Simulation summary

GGA-PBEsol run on ScTaO4 (C2/m) finished: volume of the conventional unit cell = 327.2 Å³, number of atoms in the cell = 24, volume per atom = 13.63 Å³
r²SCAN run on Mo8CuAg (P-1) finished: volume of the conventional unit cell = 154.9 Å³, number of formula units Z = 1
r²SCAN run on Ti4Cd5N3 (R3m) finished: volume of the conventional unit cell (hexagonal axes, 36 atoms) = 528.5 Å³, volume per atom = 14.68 Å³
GGA-PBEsol run on CuInTe2 (R-3m) finished: volume of the conventional unit cell (hexagonal axes) = 287.7 Å³, number of formula units Z = 3
r²SCAN run on PrCo2B2 (I4/mmm) finished: volume of the conventional unit cell = 128.8 Å³, number of formula units Z = 2
SevenNet-l3i5 (machine-learned potential) run on AlTaO4 (Cmc21) finished: volume of the conventional unit cell = 293.5 Å³, number of atoms in the cell = 24
PET-MAD-S 1.6 (machine-learned potential) run on PbSiC2 (P3m1) finished: volume of the conventional unit cell = 170.4 Å³, number of formula units Z = 3
PBE+U run on Co5CdO8 (F-43m) finished: volume of the conventional unit cell = 571.8 Å³, number of formula units Z = 4
PET-OMAD-S (machine-learned potential) run on Hf3Al3C5 (P6_3/mmc) finished: volume of the conventional unit cell (22 atoms) = 258.5 Å³
r²SCAN run on ScZn2 (P6_3/mmc) finished: volume of the conventional unit cell = 198.2 Å³, number of formula units Z = 4
PET-OMat-S (machine-learned potential) run on AuSn4InSb4 (P2) finished: volume of the conventional unit cell (10 atoms) = 280.0 Å³, volume per atom = 28.00 Å³
GGA-PBEsol run on BaAlSiH (P3m1) finished: volume of the conventional unit cell = 81.38 Å³, number of formula units Z = 1
GGA-PBEsol run on Ag2HgGeTe2S2 (C2) finished: volume of the conventional unit cell = 420.0 Å³, number of atoms in the cell = 16, volume per atom = 26.25 Å³
r²SCAN run on Ca3Tl (Fm-3m) finished: volume of the conventional unit cell (Z = 4) = 521.6 Å³
PET-MAD-S 1.6 (machine-learned potential) run on Mg2AgAlS4 (Fmm2) finished: volume of the conventional unit cell (32 atoms) = 704.2 Å³
PET-OMat-S (machine-learned potential) run on Rh2Ni3 (I4/mmm) finished: volume of the conventional unit cell (Z = 2) = 122.1 Å³
r²SCAN run on Cd2SnSiAs4 (I-42m) finished: volume of the conventional unit cell = 417.2 Å³, number of formula units Z = 2
r²SCAN run on HfNb3TeS (P4mm) finished: volume of the conventional unit cell = 118.8 Å³, number of formula units Z = 1
r²SCAN run on CSi4 (I4_1/amd) finished: volume of the conventional unit cell (20 atoms) = 315.2 Å³
GGA-PBEsol run on InBiO4 (P2/c) finished: volume of the conventional unit cell (Z = 2) = 157.1 Å³, volume per atom = 13.09 Å³
RPBE+SOC run on Pb2Bi (P6/mmm) finished: volume of the conventional unit cell = 102.6 Å³, number of atoms in the cell = 3, volume per atom = 34.20 Å³
revTPSS run on InScO3 (R32) finished: volume of the conventional unit cell (hexagonal axes, 30 atoms) = 375.0 Å³
r²SCAN run on Pt3Ti2Ta2O12 (Pn-3) finished: volume of the conventional unit cell (38 atoms) = 432.4 Å³, volume per atom = 11.38 Å³
HSE run on YGaSnSi (P4/mmm) finished: volume of the conventional unit cell = 168.2 Å³, number of atoms in the cell = 8, volume per atom = 21.02 Å³